Computed values

Fe5Co6Al in Immm by r²SCAN → minimum iron–cobalt bond distance d_min 2.44 Å, minimum cobalt–aluminum bond distance d_min 2.48 Å
Cs2Ag2HfTe4 in C222 by r2SCAN+rVV10 → minimum hafnium–tellurium bond distance d_min 2.74 Å, minimum silver–tellurium bond distance d_min 2.81 Å, minimum cesium–tellurium bond distance d_min 3.89 Å
manganese(IV) carbonate in R-3 by r2SCAN+U+rVV10 → minimum carbon–oxygen bond distance d_min 1.28 Å, minimum manganese–oxygen bond distance d_min 1.90 Å
EuYIn2 in P4/mmm by r²SCAN → minimum yttrium–indium bond distance d_min 3.25 Å, minimum europium–indium bond distance d_min 3.41 Å
ScZrTi in P-6m2 by r²SCAN → minimum scandium–titanium bond distance d_min 2.82 Å, Zr–Zr nearest-neighbor distance 3.11 Å
LuZn3GaO6 in R3m by r²SCAN → minimum gallium–oxygen bond distance d_min 1.92 Å, minimum zinc–oxygen bond distance d_min 1.95 Å, minimum lutetium–oxygen bond distance d_min 2.21 Å
Rb3NaCa2F9 in P-3m1 by r²SCAN → minimum calcium–fluorine bond distance d_min 2.21 Å, minimum sodium–fluorine bond distance d_min 2.23 Å, minimum rubidium–fluorine bond distance d_min 3.06 Å
strontium dioxide in C2/c by r²SCAN → O–O nearest-neighbor distance 1.49 Å, minimum strontium–oxygen bond distance d_min 2.55 Å